DFT results

| Crystal | Symmetry | Theory | Remark | Result |
|---|---|---|---|---|
| ErHSe | P-6m2 | r²SCAN+rVV10 | - | volume of the conventional unit cell 47.37 Å³; number of atoms in the cell 3 |
| ZnY2Sc | P4/mmm | PET-MAD-S 1.6 (machine-learned potential) | - | volume of the conventional unit cell (Z = 1) 104.0 Å³; volume per atom 26.00 Å³ |
| LiScAuGa | F-43m | PBEsol | - | volume of the conventional unit cell (Z = 4) 254.7 Å³ |
| RuCo2NiAl2 | P3m1 | CHGNet 0.3.0 (machine-learned potential) | - | volume of the conventional unit cell (6 atoms) 72.37 Å³; volume per atom 12.06 Å³ |
| LaCoNiAs2 | I-4m2 | MACE-MPA-0 (machine-learned potential) | - | volume of the conventional unit cell 173.0 Å³; number of atoms in the cell 10 |
| InN | F-43m | PBEsol | - | volume of the conventional unit cell 123.4 Å³; number of atoms in the cell 8 |
| In2Ge | P-3m1 | r²SCAN | - | volume of the conventional unit cell 75.15 Å³; number of atoms in the cell 3; volume per atom 25.05 Å³ |
| K2Pt3Te4 | Fmmm | r²SCAN+rVV10+SOC | doubtful: it relaxed to a cell whose proportions differ from the given one's by over 8% | volume of the conventional unit cell 1051 Å³; number of formula units Z 4 |
| In3AsSb2 | Imm2 | PBE | - | volume of the conventional unit cell 409.3 Å³; number of formula units Z 2; volume per atom 34.11 Å³ |
| C15 CaAl2 | - | HSE06+D3 | - | volume of the conventional unit cell (Z = 8) 486.7 Å³ |
| RbNaCu2H4 | F-43m | PET-OMat-S (machine-learned potential) | - | volume of the conventional unit cell 440.2 Å³; number of formula units Z 4 |
| Cs4SnGe6Si2 | Cm | r²SCANh | - | volume of the conventional unit cell (26 atoms) 980.5 Å³; volume per atom 37.71 Å³ |
| LiAgB2O4 | P-1 | r²SCAN+rVV10 | - | volume of the conventional unit cell (Z = 2) 166.2 Å³ |
| KNa2BrF2 | P4/mmm | r²SCAN | - | volume of the conventional unit cell 603.3 Å³; number of atoms in the cell 30; volume per atom 20.11 Å³ |
| ScGa3Al3N7 | Cm | r²SCAN | - | volume of the conventional unit cell 318.8 Å³; number of formula units Z 2; volume per atom 11.39 Å³ |
| Pd4SiGe | P-6m2 | PBEsol | - | volume of the conventional unit cell 85.41 Å³; number of formula units Z 1 |
| TiGe | P4/nmm | revPBE | - | volume of the conventional unit cell (4 atoms) 68.88 Å³ |
| Nd3Ni13B2 | P6/mmm | r²SCANh | - | volume of the conventional unit cell (18 atoms) 235.1 Å³ |
| Rb3KSr2Pb2 | Pm | AM05 | - | volume of the conventional unit cell 404.2 Å³; number of formula units Z 1; volume per atom 50.53 Å³ |
| ZrTaSiGe | Pm | PET-MAD-S 1.6 (machine-learned potential) | - | volume of the conventional unit cell (8 atoms) 134.6 Å³ |
| Mo3Au2 | I4/mmm | HSE06 | - | volume of the conventional unit cell 163.5 Å³; number of atoms in the cell 10 |
| PbHfS3 | Pnma | r²SCAN+rVV10 | - | volume of the conventional unit cell 469.8 Å³; number of formula units Z 4 |
| La2ScCu | P4mm | HSE06 | - | volume of the conventional unit cell 110.3 Å³; number of formula units Z 1 |
| MgScTi4Co6 | I4/mmm | CHGNet 0.3.0 (machine-learned potential) | - | volume of the conventional unit cell 328.6 Å³; number of atoms in the cell 24; volume per atom 13.69 Å³ |